First-principles data

| compound | symmetry | system | functional | remark | most favorable charge state for all EF from VBM to CBM [e] |
|---|---|---|---|---|---|
| zincblende indium(III) phosphide | No. 216 | pair made of P-site S and In-site Zn (S_P–Zn_In) | HSE06 | shallow levels aren't counted | 0 |